DFT results

When Si: silicon with 3 H added and 1 Si removed, in charge state +1, structure cb5344 is calculated with r2SCAN, the energy relative to the starting structure is -1.68 eV. We ran PBEsol on HfO2: the (−111) surface of monoclinic HfO2 with 4 H added and 1 O removed, structure 6f7a7d and found that its energy relative to the starting structure is 0.73 eV.